Simulation summary

Within LDA, α-GeSe is found to have a unit cell volume (Z = 4) of 174.0 Å³.
Within r2SCAN, ordered Ca3Mo0.5W1.5O9 [No. 146] is found to have a unit cell volume (hexagonal axes, 84 atoms) of 1186 Å³.
AgInGa4S4Se4 [No. 111] was studied in PBEsol, where its unit cell volume equals 326.9 Å³ and its number of formula units Z equals 1.
Within r2SCAN, CsCl-type ScRu is found to have a cell volume V of 32.75 Å³ and a number of atoms in the cell of 2.
Within PBE, NaFeO2 [No. 152] is found to have a unit-cell volume of 163.6 Å³ and a number of atoms in the cell of 12.
Within SCAN+rVV10, WCo3Si5 [No. 119] is found to have a cell volume V (Z = 2) of 233.4 Å³ and a volume per atom of 12.96 Å³.
TaNbCo6 [No. 225] was studied in PBEsol, where its conventional cell volume equals 368.3 Å³ and its number of formula units Z equals 4.
Within PBE, LuNiGa4 [No. 63] is found to have a cell volume of 404.6 Å³, a number of atoms in the cell of 24 and a volume per atom of 16.86 Å³.
BaY2O4 [No. 63] was studied in r2SCAN, where its unit cell volume equals 442.5 Å³, its number of atoms in the cell equals 28 and its volume per atom equals 15.80 Å³.
Within HSE12, Nb2Cu [I4/mcm] is found to have a unit cell volume (Z = 4) of 191.2 Å³.
ZrTi4VN6 [No. 146] was studied in r2SCAN, where its cell volume V (hexagonal axes, 36 atoms) equals 351.7 Å³.
RuPdInGa [No. 47] was studied in PET-OMAD-S (machine-learned potential), where its volume of the conventional unit cell (Z = 1) equals 60.90 Å³.
Within HSE06, RuOs2Al2Ge3 [No. 118] is found to have a volume of the conventional unit cell (Z = 4) of 469.1 Å³.
Mg2CdSe3 [Cc] was studied in HSE06, where its conventional cell volume equals 651.0 Å³, its number of formula units Z equals 4 and its volume per atom equals 27.13 Å³.
L12 AuPd3 was studied in EAM (force field), where its unit cell volume (4 atoms) equals 61.09 Å³ and its volume per atom equals 15.27 Å³.
ordered Sn0.75Si0.25O2 [No. 12] was studied in SevenNet-l3i5+D3(BJ) (machine-learned potential), where its unit cell volume equals 267.4 Å³ and its number of atoms in the cell equals 24.
α-Al was studied in PBEsol, where its unit cell volume equals 64.78 Å³ and its number of atoms in the cell equals 4.
In4SbAlAs5P [Cm] was studied in PBE, where its volume of the unit cell (Z = 2) equals 687.5 Å³.
Within HSE06, Cd4S2SeTe [No. 121] is found to have a volume of the unit cell of 915.7 Å³ and a number of formula units Z of 4.
Rh4PbBiSb2 [No. 6] was studied in r2SCAN, where its unit-cell volume (8 atoms) equals 157.7 Å³.
Within PBEsol, ZrTi5N6 [No. 164] is found to have a volume of the conventional unit cell (Z = 1) of 116.4 Å³.
Na2CoSnO4 [No. 12] was studied in PBE, where its cell volume V (Z = 2) equals 188.7 Å³.
BaZnCO3F2 [No. 176] was studied in r2SCAN+D4, where its conventional cell volume (Z = 2) equals 198.5 Å³.
Te [No. 221] was studied in mBEEF, where its cell volume (1 atom) equals 31.10 Å³.
MgCd3Te4 [No. 121] was studied in r2SCAN, where its unit cell volume equals 557.4 Å³ and its number of formula units Z equals 2.
MgGeSi2N4 [No. 82] was studied in LDA, where its unit cell volume (16 atoms) equals 178.8 Å³.
Within SevenNet-0 (machine-learned potential), Ta2NbSi6 [No. 21] is found to have a unit cell volume of 264.9 Å³ and a number of formula units Z of 2.
Within PBEsol, LaYTaNbO8 [No. 3] is found to have a unit cell volume (Z = 1) of 153.6 Å³.
Within PBEsol, LuTaN2 [No. 194] is found to have a conventional cell volume (Z = 2) of 90.80 Å³.
Within HSE06, ZrNiGa [No. 194] is found to have a unit cell volume of 95.34 Å³ and a number of formula units Z of 2.
Within LDA, TaWS4 [P-6m2] is found to have a volume of the conventional unit cell of 105.9 Å³ and a number of atoms in the cell of 6.
WVSe2Te2 [P3m1] was studied in SCAN+rVV10, where its unit-cell volume equals 137.4 Å³, its number of atoms in the cell equals 6 and its volume per atom equals 22.91 Å³.